| Crystal | Space group | Functional | Remark | Magnetic moment [μB per formula unit] |
|---|---|---|---|---|
| RuTiAs | Ima2 | DFT-r2SCAN | the magnetic order is undecided | 0.31 |
| monoclinic Cu2SiS3 | - | r2SCAN+rVV10 | - | 0.00 |